Simulation summary

According to r2SCAN, ZnFe2Se4 in I-42m has a volume of the conventional unit cell of 329.7 Å³, a number of atoms in the cell of 14 and a volume per atom of 23.55 Å³.

At the PBEsol level, Magnéli phase V5O9 shows a volume of the conventional unit cell of 274.4 Å³, a number of formula units Z of 2 and a volume per atom of 9.800 Å³.

At the r2SCAN level, TaWSi2 in R-3m, rhombohedral shows a volume of the conventional unit cell (hexagonal axes) of 194.8 Å³ and a number of formula units Z of 3.

According to r2SCAN+SOC, PtCu3 in I4/mmm, tetragonal has a volume of the conventional unit cell of 100.1 Å³ and a number of atoms in the cell of 8.